{"formula": "Ni2CuAl", "sg": "Pmmm", "case": "(110) surface, 10.3 Å film", "xc": "r2SCAN", "electronic density of states near the Fermi level (within about 0.2 eV) [states/eV per atom]": 0.399}
{"formula": "TiV2Ta3Ge3", "sg": "Amm2, #38", "case": "+2.25% shear strain between [001] and [100]", "xc": "PBEsol", "electronic density of states near the Fermi level (within about 0.2 eV) [states/eV per atom]": 0.870, "degree of spin polarisation around EF [%]": 18.61, "largest local spin magnetic moment μ_spin [Bohr magnetons]": 0.794, "E(ε) − E(0) [meV atom⁻¹]": 3.033, "stress in shear [GPa]": 2.786}
{"formula": "Re3Ge", "sg": "Pm-3n, #223", "xc": "PBEsol+SOC", "electronic density of states near the Fermi level (within about 0.2 eV) [states/eV per atom]": 0.934}
{"formula": "MgScRhPd", "sg": "F-43m", "xc": "HISS", "electronic density of states near the Fermi level (within about 0.2 eV) [states/eV per atom]": 0.407, "average band velocity magnitude at EF [10⁵ m/s]": 4.837}
{"formula": "Al", "sg": "P6/mmm, #191", "xc": "HSE06", "electronic density of states near the Fermi level (within about 0.2 eV) [states/eV per atom]": 0.406, "average band velocity magnitude at EF [10⁵ m/s]": 14.45}
{"formula": "TiCrNiAl", "sg": "F-43m, #216", "xc": "AM05+SOC", "electronic density of states near the Fermi level (within about 0.2 eV) [states/eV per atom]": 1.823, "largest local spin magnetic moment μ_spin [Bohr magnetons]": 1.566, "largest magnitude of the atomic orbital moment μL [Bohr magnetons]": 0.021}
{"formula": "Rh2NiIn3", "sg": "P-3m1, #164", "case": "(10-10) surface, 7.8 Å film", "xc": "PBEsol", "electronic density of states near the Fermi level (within about 0.2 eV) [states/eV per atom]": 0.519}
{"formula": "TiRh3", "sg": "Pm-3m, #221", "case": "-1.5% uniaxial strain along [111]", "xc": "BEEF-vdW", "electronic density of states near the Fermi level (within about 0.2 eV) [states/eV per atom]": 0.956, "average band velocity magnitude at EF [10⁵ m/s]": 3.949, "E(ε) − E(0) [meV atom⁻¹]": 4.365, "uniaxial stress (tension positive) [GPa]": -6.141}